{"compound": "K2SrBe2F8", "space_group": "R-3m, #166", "system": "valence-band holes", "method": "r2SCAN with spin–orbit coupling", "remark": "The holes are so heavy that they may hop rather than move in bands, which the calculation assumes", "thermoelectric power (TEP) at 300 K with doping of 1e+18 per cubic centimetre [μV K⁻¹]": 815, "thermoelectric power (TEP) at 300 K with doping of 1e+19 per cubic centimetre [μV K⁻¹]": 616, "thermoelectric power (TEP) at 300 K with doping of 1e+20 per cubic centimetre [μV K⁻¹]": 419, "thermoelectric power (TEP) at 300 K with doping of 1e+21 per cubic centimetre [μV K⁻¹]": 226}
{"compound": "Sn3Si3P8", "space_group": "Pm", "method": "DFT-PBEsol", "heat of formation [eV/atom]": 0.1}
{"compound": "TaIrTe4", "space_group": "Pmn21, #31", "system": "dilute Si impurity", "method": "r2SCAN+rVV10", "remark": "it replaces Te; with a chemical potential of -0.25 eV for the replaced atom", "solution energy referenced to the solute's elemental chemical potential [eV]": 0.15}
{"compound": "Ge2ZnO3", "space_group": "P21/m, #11", "system": "same cell size and shape as Sn2ZnO3", "method": "rev-vdW-DF2", "electron band mass [mₑ]": 0.84}
{"compound": "TaNbO5", "space_group": "Cc, #9", "system": "valence-band holes", "method": "r2SCAN with spin–orbit coupling", "peak thermoelectric power factor per relaxation time at 300 K [×10¹⁰ W/(m K² s)]": 13, "peak thermoelectric power factor per relaxation time at 600 K [×10¹⁰ W/(m K² s)]": 28, "peak thermoelectric power factor per relaxation time at 900 K [×10¹⁰ W/(m K² s)]": 36}
{"compound": "MnNi4Ir", "space_group": "Cmmm", "method": "DFT-r2SCAN", "avg. Bader charge (Mn) [e]": 0.84, "avg. Bader charge (Ni) [e]": -0.01, "avg. Bader charge (Ir) [e]": -0.82}
{"compound": "Sr2Au2Pb", "space_group": "Cmmm, #65", "method": "DFT-r2SCAN", "calculated band gap [eV]": 0.0}
{"compound": "CaGa2O4", "space_group": "P21/c, #14", "system": "Ga_i defect, under the most favorable growth conditions for the defect", "method": "r2SCAN with HSE06 band edges", "remark": "further charges may be stable", "formation energy E_f of the defect with charge +3 for a Fermi level at the top of the valence band [eV]": -7.27, "formation energy E_f of the defect with charge +2 for a Fermi level at the top of the valence band [eV]": -4.12, "formation energy E_f of the defect with charge +1 for a Fermi level at the top of the valence band [eV]": -1.37}
{"compound": "Mg4ZnTe5", "space_group": "I-4m2", "method": "DFT-PBEsol", "static dielectric constant": 9}
{"compound": "Zn4GaAl", "space_group": "Pmmm", "method": "DFT-r2SCAN", "V_zz(Ga) [×10²¹ V/m²]": 2.51, "Ga quadrupolar asymmetry parameter η_Q": 0.76, "magnitude of the Ga quadrupole coupling constant [MHz]": 10.4, "frequency of the uppermost Ga NQR line [MHz]": 5.66, "V_zz(Al) [×10²¹ V/m²]": -0.54, "Al quadrupolar asymmetry parameter η_Q": 0.25}
{"compound": "La6Ni2Rh", "space_group": "P21/c, #14", "method": "DFT-r2SCAN", "per-atom electron population of the occupied Rh(4d) states": 8.3, "occupied Rh 4d band center relative to the Fermi level [eV]": -3.03}
{"compound": "Zn4P6N12S", "space_group": "I-43m, #217", "system": "conduction electrons", "method": "r2SCAN with spin–orbit coupling", "thermoelectric power (TEP) at 900 K with doping of 1e+18 per cubic centimetre [μV K⁻¹]": -644, "thermoelectric power (TEP) at 900 K with doping of 1e+19 per cubic centimetre [μV K⁻¹]": -447, "thermoelectric power (TEP) at 900 K with doping of 1e+20 per cubic centimetre [μV K⁻¹]": -260, "thermoelectric power (TEP) at 900 K with doping of 1e+21 per cubic centimetre [μV K⁻¹]": -132}
{"compound": "Ta2GaC", "space_group": "R3m, #160", "method": "DFT-r2SCAN", "bulk resistivity times mean free path along the axis where the product is largest [×10⁻¹⁶ Ω m²]": 45.2}
{"compound": "Rb2Na3TlI6", "space_group": "C2/m, #12", "method": "r2SCAN+rVV10", "avg. Bader charge (Rb) [e]": 0.81, "avg. Bader charge (Na) [e]": 0.87, "avg. Bader charge (Tl) [e]": 0.59, "avg. Bader charge (I) [e]": -0.80}
{"compound": "amorphous Zr54Cu46", "method": "DFT-r2SCAN", "remark": "a learned potential made the glass", "Kubo-Greenwood dc resistivity at T = 300 K [μΩ·cm]": 171}
{"compound": "PtN2", "space_group": "Pa-3, #205", "system": "uniaxial [001] strain of +1.5%", "method": "sX-LDA", "calculated band gap [eV]": 1.6}
{"compound": "monoclinic Ga2O3(100)/tetragonal AcOBr(001) stack", "method": "r2SCAN+rVV10", "W_sep [J m⁻²]": 0.30, "minimum distance across the interface d_min [angstrom]": 2.93, "interface dipole potential [eV]": 0.48}
{"compound": "cubic YMg(111)/orthorhombic Si2CN4(100) stack", "method": "r2SCAN+rVV10", "remark": "this method failed a lab check: work of separation", "W_sep [J m⁻²]": 2.14}
{"compound": "YSc3Pt4", "space_group": "P4/mmm, #123", "method": "DFT-r2SCAN", "11 component of the elastic stiffness tensor in Voigt notation [GPa]": 199, "12 component of the elastic stiffness tensor in Voigt notation [GPa]": 110, "13 component of the elastic stiffness tensor in Voigt notation [GPa]": 116, "33 component of the elastic stiffness tensor in Voigt notation [GPa]": 198, "44 component of the elastic stiffness tensor in Voigt notation [GPa]": 33.1, "66 component of the elastic stiffness tensor in Voigt notation [GPa]": 37.5}
{"compound": "Ag2GeTe3", "space_group": "Cmc21, #36", "method": "r2SCAN with spin–orbit coupling", "spin splitting ΔE_VB [meV]": 180, "valence-band spin-splitting strength α_v [eV Å]": 2.8, "spin-orbit-induced spin splitting in the conduction band [meV]": 66, "SOC-induced spin-splitting parameter α (conduction band) [eV Å]": 1.9}
{"compound": "Ba4HfAs4", "space_group": "P42/nmc, #137", "method": "r2SCAN+rVV10", "mean force-constant self-term for Ba [N/m]": 56, "mean force-constant self-term for Hf [N/m]": 232, "mean force-constant self-term for As [N/m]": 89}
{"compound": "ArHgXe34(10-12) slab", "space_group": "P-6m2, #187", "method": "r2SCAN+rVV10", "surface energy per unit area [J m⁻²]": 0.1}
{"compound": "EuPtGe3", "space_group": "I4mm, #107", "method": "DFT-r2SCAN", "d(log moment)/d(log volume)": 0.03, "K [GPa]": 94.6}
{"compound": "ordered Ba0.375Sr0.25Ca0.375", "space_group": "Pmmn, #59", "method": "DFT-r2SCAN", "magnetic polarization J [T]": 0.001, "spin polarization at the Fermi level [%]": 38}
{"compound": "monoclinic ZrO2", "space_group": "P21/c", "system": "Co on Zr's site", "method": "r2SCAN with HSE06 band edges", "ε(+3/+2) − E_v [eV]": 0.30, "E_c − ε(+3/+2) [eV]": 4.91, "ε(+2/+1) − E_v [eV]": 0.88, "E_c − ε(+2/+1) [eV]": 4.32, "ε(+1/0) − E_v [eV]": 0.95, "E_c − ε(+1/0) [eV]": 4.26}
{"compound": "LaBiO3", "space_group": "R-3, #148", "method": "DFT-r2SCAN", "Bi–O nearest-neighbor distance [angstrom]": 2.19, "La–O nearest-neighbor distance [angstrom]": 2.37}
{"compound": "MgNbRuGa", "space_group": "F-43m, #216", "method": "DFT-r2SCAN", "electron band mass [mₑ]": 0.40}
{"compound": "C20H14N2S6", "space_group": "P21/c, #14", "system": "pressure: 3 GPa", "method": "rVV10", "remark": "doubtful: the cell isn't fully relaxed", "calculated minimum direct band gap [eV]": 0.487}
{"compound": "D022 NbNi3", "system": "uniaxial [001] strain of +1%", "method": "DFT-HSE06", "remark": "without LO-TO splitting", "highest phonon wavenumber at q = 0 (without LO–TO splitting) [cm^-1]": 254}
{"compound": "Eu2YbTaO6", "space_group": "C2/m", "method": "DFT-r2SCAN", "heat of formation [eV/atom]": -3.4}
{"compound": "KSeO2H", "space_group": "P21/m", "method": "SevenNet-0 (machine-learned potential)", "lowest Γ-point phonon frequency excluding acoustic modes (imaginary reported as negative) [cm^-1]": 15.51}
{"compound": "Ga2NSb", "space_group": "Cm, #8", "method": "PET-OMAD-S (machine-learned potential)", "lowest Γ-point phonon frequency excluding acoustic modes (imaginary reported as negative) [cm^-1]": 15.20}